1. Ba₄Ir₆O₁₉ (#197), neutral V_{O} center, site 2a at 0 0 0, O-rich: r2SCAN formation energy E_f 1.07 eV
2. Al₄TiZr (#216): r2SCAN Zr 4d orbital occupancy per atom 3.3, zirconium 4d band centre (filled states only, Fermi level at zero) -1.80 eV, Ti 3d orbital occupancy per atom 2.9, titanium 3d band centre (filled states only, Fermi level at zero) -1.29 eV, Al 3p orbital occupancy per atom 2.3, aluminum 3p band centre (filled states only, Fermi level at zero) -3.88 eV